First-principles data

SevenNet-l3i5 (machine-learned potential) run on ZrO2 in Pnma, orthorhombic finished: unit-cell volume (Z = 4) = 263.2 Å³
HISS run on CoCu8 in I4/mmm, tetragonal finished: unit-cell volume = 217.1 Å³, number of atoms in the cell = 18
DFT-PBEsol run on ordered In0.4Ga0.6N in R3m, rhombohedral finished: unit-cell volume (hexagonal axes) = 389.4 Å³, number of atoms in the cell = 30
DFT-r2SCAN run on ThCr2Si2-type BaZn2P2 finished: unit-cell volume (10 atoms) = 212.7 Å³, volume per atom = 21.27 Å³
rVV10 run on VSnSSe3 in Pm, monoclinic finished: unit-cell volume = 142.9 Å³, number of formula units Z = 1, volume per atom = 23.81 Å³
r2SCAN+U run on MnSnO4 in P21/c finished: unit-cell volume = 127.8 Å³, number of atoms in the cell = 12, volume per atom = 10.65 Å³
DFT-r2SCAN run on Os2Al2Si in P4/nmm, tetragonal finished: unit-cell volume = 134.1 Å³, number of formula units Z = 2
DFT-PBEsol run on CdMgSSe in Pmm2 finished: unit-cell volume = 101.1 Å³, number of formula units Z = 1, volume per atom = 25.28 Å³
DFT-r2SCAN run on Cr2(SO4)3 in R-3, rhombohedral finished: unit-cell volume (hexagonal axes, Z = 6) = 1262 Å³
optB86b-vdW run on MgRhN in P4/mmm, tetragonal finished: unit-cell volume = 36.69 Å³, number of formula units Z = 1, volume per atom = 12.23 Å³
SevenNet-l3i5 (machine-learned potential) run on ZrNi6Sb in P4/mmm finished: unit-cell volume (8 atoms) = 103.8 Å³, volume per atom = 12.98 Å³
DFT-PBEsol run on RhNi2Al3 in C2/m, monoclinic finished: unit-cell volume (Z = 4) = 295.1 Å³, volume per atom = 12.30 Å³
r2SCAN+rVV10 run on Ba2LaAlS5 in Cmc21, orthorhombic finished: unit-cell volume = 980.3 Å³, number of formula units Z = 4, volume per atom = 27.23 Å³
DFT-r2SCAN run on Sr2Ni3Si2 in Pmma, orthorhombic finished: unit-cell volume (14 atoms) = 265.7 Å³
SevenNet-l3i5+D3(BJ) (machine-learned potential) run on Bi2Se2Te in C2/m, monoclinic finished: unit-cell volume = 302.0 Å³, number of atoms in the cell = 10
DFT-r2SCAN run on Ge3As2Te6 in R-3m, rhombohedral finished: unit-cell volume (hexagonal axes) = 920.4 Å³, number of atoms in the cell = 33
DFT-HSE06 run on Ta2Ag in P4/nmm, tetragonal finished: unit-cell volume (Z = 2) = 106.5 Å³
DFT-r2SCAN run on CoPt4SnSe12 in C2/m, monoclinic finished: unit-cell volume (36 atoms) = 811.4 Å³, volume per atom = 22.54 Å³
r2SCAN+U+rVV10 run on SnV2O5 in Pmmn, orthorhombic finished: unit-cell volume = 198.4 Å³, number of formula units Z = 2, volume per atom = 12.40 Å³
DFT-r2SCAN run on LiTcO4 in P-1, triclinic finished: unit-cell volume (Z = 6) = 509.8 Å³, volume per atom = 14.16 Å³
PBEsol+U run on MgZnO2 in Pmn21 finished: unit-cell volume = 92.05 Å³, number of formula units Z = 2, volume per atom = 11.51 Å³
DFT-r2SCAN run on Cu2Ga2Te3S in C2, monoclinic finished: unit-cell volume = 398.4 Å³, number of formula units Z = 2, volume per atom = 24.90 Å³
MACE-MPA-0 (machine-learned potential) run on Pd5P in Cmme, orthorhombic finished: unit-cell volume = 365.4 Å³, number of atoms in the cell = 24, volume per atom = 15.23 Å³
r2SCAN+rVV10 run on TaAlAg4 in F-43m, cubic finished: unit-cell volume = 419.6 Å³, number of formula units Z = 4